| compound | space group | functional | result |
|---|---|---|---|
| Ca$_2$ZnIn$_3$ | Pmm2 | DFT-r2SCAN | real permittivity ε′ at 633 nm -12; imaginary relative permittivity (2nk) at 633 nm 25 |
| SnGeSi$_8$ | R3m | BLYP | calculated energy band gap 0.17 eV |